Computed values

At the PBEsol level, Fe2Cr (#69) (remark: not the ground state) shows a magnetic moment per formula unit of 3.71 μB.
At the r2SCAN level, Mn3ScS4 (#166) shows a magnetic moment per formula unit of 0.00 μB.
At the r2SCANh level, MgSiN2 (R-3m) shows a magnetic moment per formula unit of 0.00 μB.
At the r2SCAN level, OsRe3Sc2 (#194) shows a magnetic moment per formula unit of 0.00 μB.
According to r2SCAN+rVV10, HgTe2O5 (#4) has a magnetic moment per formula unit of 0.00 μB.
At the r2SCAN level, LiCu6O8 (Pc) shows a magnetic moment per formula unit of 0.00 μB.
According to r2SCAN, CdPd3H (#221) has a magnetic moment per formula unit of 0.00 μB.
At the r2SCAN level, ZnCo2Nb2 (#127) shows a magnetic moment per formula unit of 0.00 μB.
According to r2SCAN+rVV10, ZrMnSe3 (#141) has a magnetic moment per formula unit of 0.00 μB.
According to HSE06, Au3Cu4CoRu (#44) (remark: another spin order may be lower) has a magnetic moment per formula unit of 4.12 μB.
At the r2SCAN+rVV10 level, BiLaO2Se (#123) shows a magnetic moment per formula unit of 0.00 μB.
At the r2SCAN+rVV10 level, IrSe2Br12 (#12) shows a magnetic moment per formula unit of 1.00 μB.
At the r2SCAN level, NiCo2Fe (#123) shows a magnetic moment per formula unit of 6.95 μB.
At the r2SCAN+rVV10 level, alpha-GeTe (R3m) shows a magnetic moment per formula unit of 0.00 μB.
According to PBEsol, Cu3Co3OsNb (#115) (remark: another spin order may be lower) has a magnetic moment per formula unit of 3.0 μB.
According to PBE+U, Fe2Co3O6 (#58) has a magnetic moment per formula unit of 0.00 μB.
According to r2SCAN, BiIn (#191) has a magnetic moment per formula unit of 0.00 μB.
According to r2SCAN, Fe4CoMnO8 (#216) has a magnetic moment per formula unit of 19.91 μB.
According to PW91, PdNi (#166) has a magnetic moment per formula unit of 1.05 μB.
According to r2SCAN, Ti5Te (#12) has a magnetic moment per formula unit of 0.00 μB.
According to rVV10+SOC, CrSe2 (Cmcm) has a magnetic moment per formula unit of 0.00 μB.
According to r2SCAN, In6HfSc5 (#71) has a magnetic moment per formula unit of 0.00 μB.
At the r2SCAN+U+rVV10 level, Ni(NO3)2·2H2O (#14) shows a magnetic moment per formula unit of 2.00 μB.
At the r2SCAN level, Ru5V2TiGe2 (#139) shows a magnetic moment per formula unit of 0.00 μB.